DFT results

When Bi3TeO7 (No. 20) is calculated with r²SCAN, the worst-axis resistivity scaling figure of merit ρ0 × λ is 347 ×10⁻¹⁶ Ω m².
When MgS2O7 (P-1) is calculated with r²SCAN, the maximum polar LO phonon wavenumber is 1382 cm⁻¹.
When Ta(W) in lithium ditungstate (Li2W2O7) (No. 2) (site multiplicity 2, Wyckoff letter i, coordinates 0.19, 0.95, 0.84) is calculated with r²SCAN with HSE06 band edges (remark: further charges may be stable), the 0–0 transition energy for electron capture starting from charge state 0 is 3.81 eV.
When La2GeSi3 (Imm2) is calculated with r²SCAN, the worst-axis resistivity scaling figure of merit ρ0 × λ is 16.3 ×10⁻¹⁶ Ω m².
When Pt2B (No. 58) is calculated with r²SCAN, the decomposition energy (negative if stable) is 37 meV atom⁻¹ and the electronic DOS g(EF) is 0.28 per eV per atom.
We ran r²SCAN on Ni2Np (No. 227) and found that its magnitude of the spin contribution to the neptunium magnetic moment in the presence of SOC is 3.19 μ_B.
When Be2MgSe3 (No. 36) is calculated with a calculation of effective masses (r²SCAN on HSE06's structure, without spin-orbit coupling), the electron effective mass for density of states calculations is 1.54 m₀, the hole density-of-states effective mass is 1.49 m₀, the average hole effective mass is 1.07 m₀, the smallest vertical gap to the next band up among states near the conduction band edge is 0.08 eV, the effective electron mass mn* in the direction of lowest mass is 0.36 m₀ and the largest principal value of the conduction-band effective mass tensor is 0.90 m₀.
We ran r²SCAN+D3(BJ) on Sn(Ga) in Ga2Au (No. 139) (-1% biaxial strain in the (001) plane, 1/16 doping) and found that its near-Fermi-level density of states (DOS, window half-width ≈ 0.4 eV) is 0.270 states/eV per atom.
When 46.9In2O3-21.9SnO2-21.9WO3-9.4Ga2O3 glass (mol%) is calculated with r²SCAN+rVV10 (remark: a learned potential made the glass), the gravimetric density is 6.756 g/cm³, the E is 105.930 GPa, the mean coordination of the cations is 5.532, the mean bond distance is 2.077 angstrom and the formation energy is -1.896 eV/atom.
When AlInLiBr5 (No. 15) is calculated with r²SCAN+rVV10, the dNN(Al–Br) is 2.31 angstrom, the dNN(Li–Br) is 2.45 angstrom and the dNN(In–Br) is 2.95 angstrom.
We ran GW (G0W0 from r²SCAN) on VZrF6 (No. 225) and found that its theoretical smallest valence-to-conduction band separation at the same k-point is 4.01 eV, its theoretical SOC-corrected band gap is 3.94 eV, its quasi-particle pole strength at the valence band top is 0.63 and its quasiparticle residue at the bottom of the conduction band is 0.71.
We ran r²SCAN on PdNiHf2 (No. 12) and found that its free-carrier plasma frequency is 3.08 eV, its vF,rms is 3.53 ×10⁵ m/s, its electrical resistivity times electron MFP is 19.4 ×10⁻¹⁶ Ω m², its ωp,min is 2.31 eV, its maximum Drude plasma frequency is 3.82 eV and its ρλ product along the best axis is 12.7 ×10⁻¹⁶ Ω m².
We ran r²SCAN+U on HfV2O6 (C2/m) and found that its single-crystal elastic constant C44 is 84.3 GPa, its single-crystal elastic constant C55 is 50.5 GPa, its single-crystal elastic constant C66 is 36.1 GPa, its single-crystal elastic constant C15 is -54.7 GPa, its single-crystal elastic constant C25 is 6.8 GPa and its single-crystal elastic constant C35 is -51.6 GPa.
When conduction electrons in Sc2YN3 (No. 164) is calculated with HSE06 + spin-orbit coupling, the thermoelectric power at 300 K and a carrier density of 1e+18 cm⁻³ is -449 uV/K, the thermoelectric power at 300 K and a carrier density of 1e+19 cm⁻³ is -255 uV/K, the thermoelectric power at 300 K and a carrier density of 1e+20 cm⁻³ is -94 uV/K and the thermoelectric power at 300 K and a carrier density of 1e+21 cm⁻³ is -23 uV/K.
We ran HSE on Ba2O3H2 (No. 12) and found that its theoretical band gap is 4.36 eV.
When valence-band holes in brenkite (Ca2CO3F2) is calculated with HSE06 + spin-orbit coupling (remark: The holes are so heavy that they may hop rather than move in bands, which the calculation assumes), the peak thermoelectric power factor per relaxation time at 300 K is 3.5 ×10¹⁰ W/(m K² s), the peak thermoelectric power factor per relaxation time at 600 K is 2.4 ×10¹⁰ W/(m K² s) and the peak thermoelectric power factor per relaxation time at 900 K is 1.8 ×10¹⁰ W/(m K² s).